DFT results

compound, symmetry, method, result
Bi₂O₁₂Sr₇, No. 155, HSE06 hybrid DFT, unit cell volume (hexagonal axes) 1028 Å³; number of atoms in the cell 63
NaMn4O5, Cm, r²SCAN+U, conventional cell volume 215.0 Å³; number of atoms in the cell 20
TaAsS, Immm, PET-MAD-S 1.6 (machine-learned potential), unit-cell volume 210.6 Å³; number of atoms in the cell 12; volume per atom 17.55 Å³
In6PAs5, P3m1, GFN1-xTB (tight binding), conventional cell volume 334.2 Å³; number of formula units Z 1
KNa₃O₆Te₂, No. 147, DFT (PBEsol), unit cell volume (12 atoms) 193.1 Å³; volume per atom 16.09 Å³
spinel MgIn2O4, Fd-3m, r2SCAN meta-GGA, unit cell volume 715.1 Å³; number of atoms in the cell 56
AsHO₄Zn₂, No. 1, r2SCAN meta-GGA, unit cell volume (Z = 1) 119.0 Å³
F₆NaNi₂, No. 5, r²SCAN+rVV10, unit cell volume 213.3 Å³; number of atoms in the cell 18
MoSi2-type CuHf₂, -, vdW-DF2, unit cell volume (Z = 2) 119.3 Å³; volume per atom 19.89 Å³
Pb5SnS6, P2/m, r2SCAN meta-GGA, unit-cell volume (Z = 1) 316.0 Å³
Cs2Li8Se3S2, I4/mmm, HSE06 hybrid DFT, cell volume V (30 atoms) 643.2 Å³; volume per atom 21.44 Å³
As₂GaIn₃N₂, No. 8, SevenNet-0 (machine-learned potential), volume of the conventional unit cell 332.3 Å³; number of atoms in the cell 16
NaTlSe, P4/nmm, r2SCAN meta-GGA, cell volume (6 atoms) 167.8 Å³; volume per atom 27.97 Å³
O₆ScSi₂, No. 2, r2SCAN meta-GGA, cell volume 871.2 Å³; number of formula units Z 8
LaN₄NbSr₂, No. 31, r2SCAN meta-GGA, unit-cell volume 311.7 Å³; number of formula units Z 2; volume per atom 19.48 Å³
Ag₃AuGa₂In₂Te₈, No. 3, r²SCAN+rVV10, unit cell volume 505.8 Å³; number of formula units Z 1
Br₆K₃La, No. 12, r2SCAN meta-GGA, volume of the unit cell 798.9 Å³; number of formula units Z 2
bismuth(III) sulfide, No. 11, r2SCAN meta-GGA, cell volume V (10 atoms) 267.3 Å³
AlGa₄Ni₆Sn, No. 139, DFT (PBEsol), conventional cell volume (24 atoms) 297.6 Å³
In2B2P3Sb, R3m, PET-MAD-S 1.6 (machine-learned potential), unit cell volume (hexagonal axes) 481.6 Å³; number of formula units Z 3
Co₃Fe₄Mn, No. 229, r²SCAN+rVV10, volume of the conventional unit cell 182.9 Å³; number of atoms in the cell 16
VSn, P6/mmm, DFT-LDA, unit-cell volume 112.7 Å³; number of formula units Z 3
Mg₆SSeTe₄, No. 12, r2SCAN meta-GGA, unit cell volume (Z = 2) 571.5 Å³; volume per atom 23.81 Å³
Cu₂HfO₅, No. 4, r²SCAN+U, conventional cell volume 171.2 Å³; number of formula units Z 2